At the DFT (r2SCAN) level, Ca2Ir2In3Ge (calcium iridium indium germanide) (Cm) shows an unscreened free-carrier plasma energy ħω_p of 4.20 eV, a lowest of the three principal unscreened plasma energies of 2.93 eV, a lowest plasmon energy of 12.97 eV, a localised surface plasmon Q factor (−ε_1/ε_2) for 633 nm light of 0.23, a solar absorptivity of the opaque material of 43 % and a visible light transmittance of a 10 nm film of 35 %.
According to DFT (r2SCAN), intermetallic PdCu2Ag (Cmmm) has an unscreened free-carrier plasma energy ħω_p of 6.91 eV, a lowest of the three principal unscreened plasma energies of 6.50 eV, a localised surface plasmon Q factor (−ε_1/ε_2) for 633 nm light of 0.76, a solar absorptivity of the opaque material of 31 %, a visible light transmittance of a 10 nm film of 30 % and a hyperbolic window width of 0.00 eV.
At the DFT (r2SCAN) level, intermetallic Mg7Zn5 (C2/m) shows an unscreened free-carrier plasma energy ħω_p of 6.26 eV, a lowest of the three principal unscreened plasma energies of 5.58 eV, a lowest plasmon energy of 11.60 eV, a localised surface plasmon Q factor (−ε_1/ε_2) for 633 nm light of 1.4, a solar absorptivity of the opaque material of 18 % and a visible light transmittance of a 10 nm film of 13 %.
According to DFT (r2SCAN), intermetallic HfRh2 (Pnma) has an unscreened free-carrier plasma energy ħω_p of 2.51 eV, a lowest of the three principal unscreened plasma energies of 2.23 eV, a lowest plasmon energy of 10.60 eV, a solar absorptivity of the opaque material of 43 %, a visible light transmittance of a 10 nm film of 22 % and a hyperbolic window width of 0.00 eV.